DFT results

NaInHfF6 (P312); HSE06; conduction-band effective mass 0.73 mₑ
WMoP2N2 (Pmc2_1, no. 26); HSE06; calculated VBM–CBM gap 1.58 eV
C9H6CrO3 (P2_1/m, no. 11), substitutional fluorine on the oxygen site (F_O), site 4f at 0.43 0.06 0.28; r2SCAN+rVV10 with HSE06 band edges; donor level (0/1+) above E_v 1.55 eV; donor level (0/1+) below E_c 2.63 eV; acceptor level (1−/0) above E_v 3.45 eV
C12H12CdCl2N2O2 (P-1), holes; HSE06+SOC; thermopower at 600 K for a doping level of 1e+18 cm⁻³ 727 μV K⁻¹; thermopower at 600 K for a doping level of 1e+19 cm⁻³ 528 μV K⁻¹; thermopower at 600 K for a doping level of 1e+20 cm⁻³ 330 μV K⁻¹; thermopower at 600 K for a doping level of 1e+21 cm⁻³ 134 μV K⁻¹
K3PrNd2S6 (potassium praseodymium neodymium sulfide) (C2/m, no. 12); r2SCAN+rVV10; formation enthalpy -2.15 eV per atom
Rb2ZrBr2Cl4 (I4/mmm, no. 139); r2SCAN+rVV10; mean atomic volume 29.9 Å3/atom
La3Ag intermetallic (Imm2, no. 44); r2SCAN; volume-specific absorption cross-section σ_abs/V of a small sphere in H₂O (400–700 nm) 19 μm²/μm³; volume-specific absorption cross-section σ_abs/V of a small sphere in H₂O (700–1350 nm) 3.6 μm²/μm³
Au8Ga intermetallic (Immm, no. 71); r2SCAN; lightness (L*) 85; a* 8; CIE 1976 b* coordinate 17; chroma in the CIE L*a*b* colour space 19
AsTeBr (P3m1, no. 156); r2SCAN+rVV10; formation enthalpy -0.25 eV per atom
MgCd2HgTe4 (magnesium cadmium mercury telluride) (P-42m, no. 111), at 2 GPa; HSE06; softest optical mode frequency at q = 0 (negative if unstable) 23.26 cm⁻¹
ZrNb3Ga2C2 (zirconium niobium gallium carbide) (P3m1, no. 156); r2SCAN; bulk elastic modulus 175 GPa
YCoAl2 (Cmcm), (100) surface, ending in YCoAl2 over YCoAl2; r2SCAN; direction-averaged surface stress (tensile positive) 1.6 N/m